DFT (r2SCAN) predicts that Sr2CuRhO6 [I4/m] has an average spin moment ms per Cu site including the moments it induces of 1.41 μ_B and an average spin moment ms per Rh site including the moments it induces of 2.58 μ_B.

r2SCAN+U+rVV10 gives MnCo5MgO12 [P1, #1] an average spin moment ms per Mn site including the moments it induces of 3 μ_B.